| formula | space group | case | functional | remark | result |
|---|---|---|---|---|---|
| HfO2 | Pca21 | Sr on Hf's site next to Ti on Hf's site | hybrid DFT (HSE06) | the host may rearrange around Sr_Hf–Ti_Hf(0) | E_bind for neutral defects (positive if bound) 0.73 eV |
| Ca4Bi2S | I41/acd | - | r²SCAN+rVV10 | - | E_hull 64 meV per atom; cohesive energy (E_coh) 3.83 eV atom⁻¹; mass per unit volume 4.59 g/cm3; energy of formation including the spin-orbit interaction -1.379 eV atom⁻¹ |
| Pt2BaSb2 | P4/nmm | - | DFT (r2SCAN) | - | width of the hyperbolic frequency range 0.00 eV; interband ε2 averaged over 800–2500 nm 24 |
| BiTl2Ag3O6 | C2/m | biaxial ε∥ = +1.6%, (100) plane | PET-OMAD-S (machine-learned potential) | - | lowest optical phonon frequency at Γ (imaginary shown as negative) 13.41 cm-1 |
| CaC2 (3 1 0) surface | I4/mmm | outermost layer half a plane of CaC2, subsurface CaC2, from the bulk band edges | hybrid DFT (HSE06) | - | E_vac − E_CBM 3.40 eV |
| Pt14Te25 | P3 | - | r²SCAN+rVV10 | - | magnetization M 0.00 μB/atom |
| Bi3Li8Rb4 | P-3m1 | - | r²SCAN+rVV10 | - | B0 10 GPa |
| FrBrCl2 | R-3m | - | r²SCAN+rVV10 | - | E_hull 0.0 meV per atom; mass per unit volume 4.68 g/cm3; energy of formation including the spin-orbit interaction -1.309 eV atom⁻¹ |